Calculated properties

Within DFT (r2SCAN), HfFePt<sub>2</sub> [No. 139] is found to have a magnetic moment of 2.8 μB/formula unit.
Mg<sub>6</sub>MnAs<sub>2</sub> [No. 190] was studied in DFT-PBEsol (remark: not the ground state), where its net moment equals 3.40 μB/formula unit.
Within DFT (r2SCAN), U<sub>3</sub>CS [No. 5] (remark: the magnetic order is undecided) is found to have a total magnetic moment of 3.41 μB per formula unit.
K<sub>2</sub>Pt<sub>7</sub>In<sub>2</sub>Sn<sub>6</sub> [No. 164] was studied in r²SCAN+rVV10, where its net moment per formula unit equals 0.00 μB.